Computed values

SrCuGa3 (Cmcm) by r2SCAN meta-GGA => C11 96.1 GPa, C12 56.7 GPa, C13 42.0 GPa, C22 108 GPa, C23 47.1 GPa, C33 100 GPa
S4Te2Zr3 (P-3m1, #164), (0001)-oriented surface, slab: large by the study of adsorption in HSE06+D4 (starting from r2SCAN+rVV10's structures) => energy of adsorption of hydrogen from D4-corrected HSE06 0.95 eV
MgMn5Pd6 (Cmmm, #65) by r2SCAN meta-GGA => total magnetic moment per atom 0.00 μB per atom
FeMg30MnO32 (Pmmm, #47) by r2SCAN+U shifted to the HSE06 gap => n(0) 1.73, electronic part of the relative permittivity (εel) 3.00, index of refraction n for 589 nm light 1.75, birefringence in the long-wavelength limit 0.001, double refraction for 589 nm light 0.002, Abbe's number 55
NaFePO4 (Pnma), at 300 K by r2SCAN+U => cubic anharmonicity of the forces at classical thermal amplitudes as a percentage of the harmonic term 14, 100 × τ_4ph⁻¹/τ_total⁻¹ for heat-carrying modes 17, Wigner coherence term as a percentage of total κL 30
Na2Zn(SO4)2·4H2O (P21/c) by r2SCAN meta-GGA => rms vibrational amplitude of O in the a direction at 298 K 0.124 angstrom, √⟨u_b²⟩ of O at 298 K 0.128 angstrom, 298 K rms displacement ⟨u_c²⟩^(1/2) of oxygen atoms 0.127 angstrom
AuCoF5 (C2/c, #15) by r2SCAN+U => minimum Au–F interatomic distance 1.94 angstrom, minimum Co–F interatomic distance 1.95 angstrom
CoSSb (P213, #198) by r2SCAN meta-GGA => vibrational free energy at 50 K 42 meV atom⁻¹, vibrational free energy at 100 K 40 meV atom⁻¹, vibrational free energy at 200 K 27 meV atom⁻¹, vibrational free energy at 298 K 5 meV atom⁻¹, vibrational free energy at 600 K -105 meV atom⁻¹, vibrational free energy at 1000 K -309 meV atom⁻¹
Ba3Se7Th (Imm2, #44) by HSE06 hybrid DFT => cell volume per atom 31.9 Å3/atom
amorphous Ge48Se52 by r2SCAN with HSE06's shift (remark: a learned potential made the glass; this method failed a lab check: Tauc gap, between like materials) => calculated optical band gap Eg from the Tauc plot 0.978 eV
C4SiTa2W (P3m1, #156), -1.6% biaxial strain in the (0001) plane by r2SCAN meta-GGA => lowest zone-center optical phonon frequency (negative if imaginary) 56.80 1/cm
Cu2InMnSe4 (I-42m, #121) by r2SCAN meta-GGA => heat of formation -0.56 eV atom⁻¹
As2Be2Sr (P-3m1, #164) by DFT (PBEsol) => cell volume per atom 18.6 Å3/atom
Mn2Ni3O24P6Sb (P1, #1) by HSE06 hybrid DFT => magnitude of the largest Mn magnetic moment within atomic spheres 3.54 μ_B, magnitude of the largest Ni magnetic moment within atomic spheres 1.72 μ_B, magnitude of the largest O magnetic moment within atomic spheres 0.11 μ_B
Nb2NiSe2S4 (C2/m) by r2SCAN+rVV10 => exfoliation energy (E_exf) 22.3 meV/Å², energy per atom required to isolate a layer from the bulk 74 meV atom⁻¹, N(EF) of the monolayer 0.16 per eV per atom, work function W of the 2D sheet 5.52 eV, vertical distance between the top and bottom atoms of a layer 3.42 angstrom
ordered Si0.5Ge0.5 (Fmmm, #69), at 2 GPa by Tersoff (force field) (remark: doubtful: it relaxed to a cell whose proportions differ from the given one's by over 8%) => cell volume per atom 22.0 Å3/atom
CuGe4Ir3Sr2 (P-4m2, #115) by r2SCAN meta-GGA => Vzz(Sr) 2.74 ×10²¹ V/m², EFG asymmetry parameter η at the Sr site 0.71, magnitude of the Sr quadrupole coupling constant 20.2 MHz, highest zero-field quadrupole resonance frequency of the Sr nuclei 3.22 MHz, Vzz(Cu) 3.83 ×10²¹ V/m², EFG asymmetry parameter η at the Cu site 0.00
ordered ZnSe0.75S0.25 (R3m, #160) by r2SCAN meta-GGA => valence-band separation Ev1 − Ev2 0.00 eV
Ca10InLi (P-1, #2) by DFT (PBEsol) => Hill-averaged shear modulus GH 9.97 GPa, Hill-averaged Young's modulus 25.54 GPa, highest Γ-point phonon frequency of the simulation cell 260.0 1/cm, formation energy referenced to the C2/m phases of Ca5In and Ca5Li -0.102 meV atom⁻¹, Poisson's ratio (Voigt–Reuss–Hill average) 0.281, polycrystalline longitudinal sound velocity 4.071 km/s
C8H14N2O9Sr (C2/c, #15), (100)-oriented surface, top layer half a plane of SrO, then H, from the bulk band edges by r2SCAN+rVV10 => surface electron affinity χ 0.30 eV
C substituting for Si at the PdSi(001)/Si(111) interface, 1.3×10¹⁴ per cm² by r2SCAN meta-GGA (remark: another sort of site lies lower; an idealized interface; this method failed its lab check) => dopant energy on the Si sublattice deep inside PdSi, relative to the primary interface site 1.93 eV, dopant energy on the Pd sublattice deep inside PdSi, relative to the primary interface site 1.23 eV
orthorhombic perovskite CoO3Tb by r2SCAN+U => electron effective mass along the c axis 0.92 m₀, electron effective mass along a 0.94 m₀, electron effective mass along the b axis 6.8 m₀
H2Hf3Mg2N8Ta2 (R-3m, #166) by r2SCAN+rVV10, quasi-harmonic to first order => r²SCAN orientation-averaged coefficient of linear thermal expansion at room temperature 7.5 ppm/°C, linear thermal expansivity α averaged from 300 K to 1000 K using the r2SCAN meta-GGA 9.4 ppm/°C, r2SCAN Grüneisen parameter γ at room temperature 0.91, thermal pressure coefficient αK_T at room temperature calculated with r²SCAN 2.47 MPa/K, r2SCAN lattice thermal expansion coefficient (1/a)(da/dT) at room temperature 5.6 ppm/°C, axial thermal expansivity along b at room temperature from r²SCAN 5.6 ppm/°C
Cu5PtTi4 (P3m1, #156) by r2SCAN meta-GGA => D(E) averaged from about 0.2 eV below to about 0.2 eV above EF 0.740 states/eV per atom